First-principles data

When Cu3Ge2Nb2O12 [P-1, no. 2] is calculated with r²SCAN+U (remark: the magnetic order is undecided), the net magnetic moment is 0.00 μB/formula unit.
When Cu2MnAl-type Ti2MnAl is calculated with DFT (r2SCAN), the magnetic moment per formula unit is 0.03 μB.
We ran DFT (LDA) on V3CrPt12 [Im-3m, no. 229] (remark: another spin order may be lower) and found that its total spin moment per formula unit is 6.34 μB.
When BaCaMn2O6 [P31c, no. 159] is calculated with DFT (r2SCAN), the net magnetic moment is 0.00 μB per formula unit.
When GeH4 [P2_12_12_1, no. 19] is calculated with r²SCAN+D4, the total magnetic moment per formula unit is 0.00 μB.
When CrMnRh4Ga2 [P4/mmm] is calculated with DFT (r2SCAN), the magnetic moment is 0.00 μB per formula unit.
When RaZrO3 [Pm-3m, no. 221] is calculated with DFT (r2SCAN), the net magnetic moment per f.u. is 0.00 μ_B.
When PuI3 [Cmcm, no. 63] is calculated with r²SCAN+rVV10, the net moment is 5.0 μB/formula unit.
We ran DFT (r2SCAN) on Li13InNb14O28 [R3] and found that its magnetic moment is 0.00 μB/formula unit.
We ran DFT (r2SCAN) on Ti2Ir4CuGa [P4/mmm, no. 123] and found that its magnetic moment is 0.00 μB/formula unit.
We ran DFT (r2SCAN) on PaC [Fm-3m, no. 225] and found that its total spin moment is 0.00 μB per formula unit.
We ran DFT (r2SCAN) on Sr2Ir3Zn2 [C2/m, no. 12] and found that its total spin moment per formula unit is 0.00 μB.
We ran r²SCAN+D3 on CsGdCdSe3 [Cmcm, no. 63] (remark: in its own antiferromagnetic order) and found that its magnetic moment per formula unit is 0.00 μB.
When Ni2Al6O11 [P1, no. 1] is calculated with r²SCAN+U, the magnetic moment is 0.00 μB per formula unit.
When Zn2AuSbO6 [C2/m, no. 12] is calculated with r²SCAN+rVV10, the magnetic moment is 0.00 μB per formula unit.
When InSnCrF6 [P3, no. 143] is calculated with DFT (LDA) (remark: another spin order may be lower), the magnetic moment is 3.00 μB per formula unit.